vdW-DF-cx run on MgSn3 (#221) (remark: doubtful) finished: electronic DOS in a window of about ±0.2 eV centered on the Fermi energy = 0.507 states/eV per atom, mean magnitude of the group velocity on the Fermi surface = 7.969 10⁵ m/s
AM05 run on V3B4 (Immm), +1.5% shear strain between [001] and [010] finished: electronic DOS in a window of about ±0.2 eV centered on the Fermi energy = 0.409 states/eV per atom
PBEsol run on LaZr2Si (Cmcm) finished: electronic DOS in a window of about ±0.2 eV centered on the Fermi energy = 1.252 states/eV per atom
HSEsol+SOC run on TaRh2 (#65), +0.8% biaxial strain in the (001) plane finished: electronic DOS in a window of about ±0.2 eV centered on the Fermi energy = 0.301 states/eV per atom, E_strain = 2.586 meV per atom, average in-plane stress (tensile positive) = 3.556 GPa
PBEsol run on MnHgSe2 (#166) finished: electronic DOS in a window of about ±0.2 eV centered on the Fermi energy = 0.356 states/eV per atom, mean magnitude of the group velocity on the Fermi surface = 3.438 10⁵ m/s, spin polarization near the Fermi level = -36.85 %, maximum local spin moment = 2.671 μB
PBEsol run on CoGa2Al6 (Immm), (100) surface, 8.2 Å film (remark: doubtful) finished: electronic DOS in a window of about ±0.2 eV centered on the Fermi energy = 0.413 states/eV per atom
r2SCAN run on Ba2HfBiO6 (P-1) finished: electronic DOS in a window of about ±0.2 eV centered on the Fermi energy = 0.237 states/eV per atom
TPSS run on W2Si3C5 (#44) finished: electronic DOS in a window of about ±0.2 eV centered on the Fermi energy = 0.409 states/eV per atom
SCAN+rVV10 run on Li3ReH6 (#225) finished: electronic DOS in a window of about ±0.2 eV centered on the Fermi energy = 0.306 states/eV per atom, spin polarization near the Fermi level = -100 %, maximum local spin moment = 1.867 μB
SOGGA run on Cu3SbTe4 (#121) finished: electronic DOS in a window of about ±0.2 eV centered on the Fermi energy = 0.360 states/eV per atom
LAK run on Ru2NiAl2 (#107), +2.4% uniaxial strain along [001] finished: electronic DOS in a window of about ±0.2 eV centered on the Fermi energy = 0.919 states/eV per atom
PBEsol run on AlB2-type hafnium diboride (#191) finished: electronic DOS in a window of about ±0.2 eV centered on the Fermi energy = 0.093 states/eV per atom
r2SCAN+SOC run on Mg2ScCu (F-43m), on the lattice of Mg2ScPd finished: electronic DOS in a window of about ±0.2 eV centered on the Fermi energy = 0.554 states/eV per atom, mean magnitude of the group velocity on the Fermi surface = 4.180 10⁵ m/s
LDA run on L12 Pt3Al, -2.25% uniaxial strain along [111] finished: electronic DOS in a window of about ±0.2 eV centered on the Fermi energy = 0.635 states/eV per atom, mean magnitude of the group velocity on the Fermi surface = 3.977 10⁵ m/s, E_strain = 7.806 meV per atom, axial stress under uniaxial loading (tensile positive) = -7.962 GPa
HSE06 run on chromium tritelluride (CrTe3) (#11) finished: electronic DOS in a window of about ±0.2 eV centered on the Fermi energy = 0.323 states/eV per atom, spin polarization near the Fermi level = 8.23 %, maximum local spin moment = 3.137 μB
vdW-DF3-opt2 run on Ba3Ca (P-6m2), (11-20) surface, 4.2 Å film (remark: doubtful: a label or description may not fit the structure that was computed) finished: electronic DOS in a window of about ±0.2 eV centered on the Fermi energy = 1.927 states/eV per atom
r2SCAN run on CuPdSn6 (#148) finished: electronic DOS in a window of about ±0.2 eV centered on the Fermi energy = 0.390 states/eV per atom
MS-PBEl run on La2Ru2GeSi (P4mm) finished: electronic DOS in a window of about ±0.2 eV centered on the Fermi energy = 0.752 states/eV per atom
HSE06 run on Ta3TiC4, slab cut parallel to the (11-20) plane, about 8 Å thick ({110} on the underlying cubic axes) finished: electronic DOS in a window of about ±0.2 eV centered on the Fermi energy = 0.240 states/eV per atom
HSE06 run on Ba3MgN (#221) finished: electronic DOS in a window of about ±0.2 eV centered on the Fermi energy = 0.745 states/eV per atom, modulus of rigidity (Hill average) = 18.09 GPa, isotropic Young's modulus in the Voigt–Reuss–Hill (VRH) scheme = 44.61 GPa, C11 = 50.86 GPa, C12 = 16.31 GPa, C44 = 18.66 GPa
r2SCAN+SOC run on HfTi3C2As2 (#156), (11-20) face, 8.0 Å film finished: electronic DOS in a window of about ±0.2 eV centered on the Fermi energy = 0.375 states/eV per atom
rMS-RPBEl run on Pt2Al3 (#164), +2.4% uniaxial strain along [0001] finished: electronic DOS in a window of about ±0.2 eV centered on the Fermi energy = 0.170 states/eV per atom, E_strain = 7.107 meV per atom, axial stress under uniaxial loading (tensile positive) = 5.799 GPa
r2SCAN run on NbMo (Pm-3m), -3% uniaxial strain along [110] finished: electronic DOS in a window of about ±0.2 eV centered on the Fermi energy = 0.561 states/eV per atom, mean magnitude of the group velocity on the Fermi surface = 8.526 10⁵ m/s, E_strain = 10.03 meV per atom, axial stress under uniaxial loading (tensile positive) = -6.029 GPa
HSE06 run on BaLiIn3 (I-4m2), on the lattice of BaZnIn3 finished: electronic DOS in a window of about ±0.2 eV centered on the Fermi energy = 0.376 states/eV per atom